Computed values

We ran BLYP on Ba3Zr2S7 [P42/mnm] and found that its volume of the conventional unit cell (Z = 4) is 1364 Å³.
We ran BLYP on tetragonal ZrTiRh [P4/nmm] and found that its volume of the unit cell is 109.0 Å³, its number of formula units Z is 2 and its volume per atom is 18.17 Å³.
When rhombohedral CdSb2TiS6 [R3] is calculated with PBEsol+U, the volume of the conventional unit cell (hexagonal axes, Z = 3) is 666.6 Å³.
We ran PET-OMAD-S (machine-learned potential) on monoclinic TaNbSb2 [Pc] and found that its cell volume is 165.8 Å³ and its number of formula units Z is 2.
When trigonal Ga6P2NAs3 [P31m] is calculated with PET-OMat-S (machine-learned potential), the unit cell volume (12 atoms) is 244.7 Å³.
When Cd3HgS2Se2 [R3m] is calculated with PET-OMat-S (machine-learned potential), the conventional cell volume (hexagonal axes) is 676.8 Å³, the number of atoms in the cell is 24 and the volume per atom is 28.20 Å³.
We ran GFN1-xTB (tight binding) on face-centered cubic Pd and found that its volume of the unit cell (4 atoms) is 63.27 Å³.
When δ-TiH2 [Fm-3m] is calculated with PBE0, the unit cell volume is 83.88 Å³ and the number of atoms in the cell is 12.
When trigonal Ta3Nb5P8 [P3m1] is calculated with PET-OMat-S (machine-learned potential), the cell volume (16 atoms) is 257.8 Å³.
We ran SevenNet-0 (machine-learned potential) on cubic perovskite MgRbCl3 and found that its volume of the conventional unit cell is 129.7 Å³, its number of formula units Z is 1 and its volume per atom is 25.93 Å³.
When tetragonal HfZr3O8 [P-4m2] is calculated with DFT-r2SCAN, the conventional cell volume is 134.5 Å³ and the number of atoms in the cell is 12.
We ran DFT-r2SCAN on rhombohedral NaAg2GaCl6 [R3] and found that its cell volume V (hexagonal axes, Z = 3) is 683.5 Å³.
When tetragonal MgIn2GeN4 [I-42m] is calculated with DFT-PBEsol, the volume of the unit cell is 217.0 Å³ and the number of formula units Z is 2.
When cubic LiPd2Zn [Fm-3m] is calculated with PET-OMAD-S (machine-learned potential), the unit cell volume (16 atoms) is 210.5 Å³ and the volume per atom is 13.16 Å³.
When tetragonal RbHI2 [I4/mcm] is calculated with DFT-r2SCAN, the cell volume is 611.5 Å³ and the number of formula units Z is 4.
When orthorhombic Li2BrCl [Imma] is calculated with DFT-r2SCAN, the unit cell volume is 589.6 Å³, the number of formula units Z is 8 and the volume per atom is 18.42 Å³.